DFT results

When the (0001) surface of RhBi2 (P31m) (sites: 1) is calculated with RPA, on RPBE's structures, the O adsorption energy (RPA) is 1.49 eV, the ΔE_ads of OH at the RPA level is 0.65 eV and the ΔE_O* − ΔE_OH* at the RPA level is 0.84 eV. When Tl3CrF6 (P21/c) is calculated with HSE06 hybrid DFT, the computed band gap is 4.4 eV. When F substituting for O (2-fold site) in PdHgRh2O6 (Cmmm) (1 in 18) is calculated with HSE06 hybrid DFT, the ΔE_sub is -2.0 eV. We ran r2SCAN meta-GGA on Pd₆GaGe (I-42m, No. 121) and found that its partial DOS of Pd 4d states at E_F per eV and Pd atom is 0.35, its partial DOS of Ga 4s states at E_F per eV and Ga atom is 0.14, its partial DOS of Ga 4p states at E_F per eV and Ga atom is 0.23, its partial DOS of Ge 4s states at E_F per eV and Ge atom is 0.12 and its partial DOS of Ge 4p states at E_F per eV and Ge atom is 0.25. We ran DFT-LDA on Y3Sc2GaN6 (C2/m) and found that its computed band gap is 0.3 eV. When SrAg₂ScF₈ (P-1, No. 2) is calculated with r2SCAN meta-GGA, the hole eff. mass (5° from c) is 2.0 m0 and the effective mass of holes at 5° to the a-axis is 23 m0. We ran r2SCAN+rVV10 on orthorhombic BiVO₄(010)/trigonal SiO₂(10-10) and found that its shortest interfacial contact distance is 1.67 angstrom. When Rb2YGaCl6 (R-3) is calculated with r2SCAN+rVV10, the principal component of the electric field gradient at the rubidium site is 2.51 ×10²¹ V/m², the EFG asymmetry (Rb) is 0.00, the magnitude of C_Q(Rb) is 8.11 MHz, the frequency of the uppermost Rb NQR line is 4.05 MHz, the principal component of the electric field gradient at the yttrium site is 1.01 ×10²¹ V/m² and the EFG asymmetry (Y) is 0.00. When SrPt₂S₃ (P4₁2₁2, No. 92) is calculated with r2SCAN meta-GGA, the energy above hull (E_hull) is 86 meV per atom, the cohesive energy (E_coh) is 4.77 eV/atom, the density is 6.87 g/cc and the ΔE_f with SOC is -1.081 eV/atom. When Tl₂MnTe₂ (Ibam, No. 72) is calculated with HSE06 hybrid DFT, the computed smallest direct gap is 1.74 eV and the bandgap calculated with spin–orbit coupling (SOC) is 1.47 eV. When Pb4N2Se (Cmcm) is calculated with r2SCAN meta-GGA, the density is 9.726 g/cc, the mean nearest-neighbour distance is 2.509 angstrom, the unit-cell parameter a is 3.858 angstrom, the lattice constant b is 12.66 angstrom, the length of lattice vector c is 13.08 angstrom and the mean first-shell distance ⟨R⟩ for the Pb site is 2.599 angstrom. When KBi₂ (Fd-3m, No. 227) is calculated with r2SCAN+rVV10, the pressure derivative of the highest mode frequency is 4.5 cm-1/GPa, the mode gamma of the highest-energy phonon is 1.60, the minimum mode Grüneisen parameter γ_min (ω ≥ 50 cm-1) is 1.6 and the elastic bulk modulus is 35 GPa. When Zr2NbSe6 (C2/m) is calculated with r2SCAN+rVV10, the shear modulus of elasticity is 18.3 GPa, the elastic modulus is 47.0 GPa, the Poisson coefficient is 0.28, the density is 5.55 g/cc, the bulk modulus (K) is 30.2 GPa and the universal anisotropy index A^U is 8.7. When C₈H₁₂N₂S₄ (P2₁/c, No. 14) is calculated with r2SCAN+rVV10 shifted to the HSE06 gap, the photon energy hν at the 1 per micron onset of direct absorption is 4.86 eV, the computed absorption threshold measured from the band-gap energy is 0.00 eV, the photon energy hν at the 10 per micron onset of direct absorption is 4.96 eV, the α at 589 nm (direct transitions only) is 0.00 per μm and the maximum theoretical PV efficiency for a 0.5-micrometer-thick absorber (direct absorption only) is 0.0 %. When tin sesquiselenide (Pnma, No. 62) (temperature: 300) is calculated with r2SCAN+rVV10, the lattice thermal conductivity along the most conductive direction at room temperature (BTE, r2SCAN) is 3.00 W m-1 K-1, the isotopically pure average lattice thermal conductivity at room temperature (r2SCAN, BTE) is 1.40 W m-1 K-1, the 4-phonon to total scattering rate ratio for heat-carrying modes (phonon BTE, r2SCAN, 300 K) is 13.2 %, the phonon mean-free-path at a normalised accumulated thermal conductivity of 0.5 at room temperature (Peierls–Boltzmann equation, r²SCAN) is 10.2 nm, the r2SCAN-BTE κ_l ∥ a at room temperature is 0.66 W m-1 K-1 and the lattice thermal conductivity along the b axis at room temperature (BTE, r2SCAN) is 3.00 W m-1 K-1. When Y₂RhCu₂ (C2/m, No. 12) is calculated with r2SCAN meta-GGA, the mean Bader basin volume V_Bader of Y is 16.4 Å3, the mean Bader basin volume V_Bader of Rh is 24.1 Å3 and the mean Bader basin volume V_Bader of Cu is 20.6 Å3. When the (111) surface of ZrGe (Cmcm) is calculated with r2SCAN meta-GGA, the γ_surf is 1.2 J m-2. We ran r2SCAN+rVV10 on KAcSnSe₃ (P2₁/m, No. 11) and found that its principal component of the electric field gradient at the potassium site is 1.00 ×10²¹ V/m², its EFG asymmetry (K) is 0.79, its magnitude of C_Q(K) is 1.46 MHz, its frequency of the uppermost K NQR line is 0.805 MHz, its principal component of the electric field gradient at the actinium site is 13.0 ×10²¹ V/m² and its EFG asymmetry (Ac) is 0.89. We ran r2SCAN + spin-orbit coupling on BaNpO₄(OH)·H₂O (P-1, No. 2) (remark: The undoped crystal's own electrons and holes change the coefficient by 10 μV/K or more up to 10¹⁸ per cm³ at 900 K, and the second set's often at heavier doping and lower temperature too. Those values hang on the gap, and on giving electrons and holes the same relaxation time. r2SCAN usually makes a gap too narrow. HSE06 gives these bands a gap of 3.18 eV; The holes are so heavy that they may hop rather than move in bands, which the calculation assumes) and found that its intrinsic conductivity normalised by the scattering time τ along the axis of highest σ at 900 K is 0.0020 ×10¹⁸ per Ω m s, its second-largest principal value of intrinsic σ/τ at 900 K is 0.0011 ×10¹⁸ per Ω m s and its undoped σ/τ along the least conducting axis at 900 K is 0.00039 ×10¹⁸ per Ω m s. We ran PBE0-1/3 on Al₄P₂AsSb (Pmm2, No. 25) (under 2 GPa pressure) and found that its computed band gap is 2.1 eV. When SrLaCu₂Si₂ (P-3m1, No. 164) is calculated with r2SCAN meta-GGA, the λ_dip (reflectance) is 480 nm and the reflectance R(λ_dip) is 28 %. When Pd₆CuGa (P4/mmm, No. 123) is calculated with r2SCAN meta-GGA, the DOS at the Fermi level is 0.95 per eV per atom. We ran r2SCAN+rVV10 on NaHgAs (Cmcm, No. 63) and found that its magnetic moment is 0.0 μ_B/atom. We ran r2SCAN meta-GGA on ZrMoSi(101) surface (Pnma, No. 62) (ZrSi-terminated, with Zr beneath) and found that its γ_surf is 2.4 J m-2.